First-principles data

With r2SCAN+U+rVV10, we obtain for MnAg$_{6}$Br$_{12}$ (R-3) an electrons per atom (filled shells, Ag 4d) of 9.7, a band centre from the Fermi level (filled shells, Ag 4d) of -3.21 eV, an electrons per atom (filled shells, Mn 3d) of 5.2, a band centre from the Fermi level (filled shells, Mn 3d) of -3.76 eV, an electrons per atom (filled shells, Br 4p) of 5.4 and a band centre from the Fermi level (filled shells, Br 4p) of -2.49 eV.

With r2SCAN+rVV10, we obtain for PaAg$_{2}$Rb$_{2}$Se$_{4}$ (C2/m) an electrons per atom (filled shells, Rb 4p) of 6.0, a band centre from the valence band top (filled shells, Rb 4p) of -11.93 eV, an electrons per atom (filled shells, Ag 4d) of 9.8, a band centre from the valence band top (filled shells, Ag 4d) of -4.58 eV, an electrons per atom (filled shells, Pa 6d) of 2.4 and an electrons per atom (filled shells, Pa 5f) of 1.9.

With r2SCAN, we obtain for Ca2NiRhGa (Imm2) an electrons per atom (filled shells, Ga 4p) of 2.6 and a band centre from the Fermi level (filled shells, Ga 4p) of -2.74 eV.

With r2SCAN+rVV10, we obtain for C$_{8}$H$_{11}$N$_{3}$O$_{3}$S (P-1) an electrons per atom (filled shells, N 2p) of 3.6, a band centre from the valence band top (filled shells, N 2p) of -4.11 eV, an electrons per atom (filled shells, S 3p) of 1.6 and a band centre from the valence band top (filled shells, S 3p) of -7.11 eV.